Task: estimate the PBE+D3(BJ) result for V2SSe3 (space group P3m1, no. 156) (remark: another spin order may be lower).
Answer: magnetic moment 1.64 μB per formula unit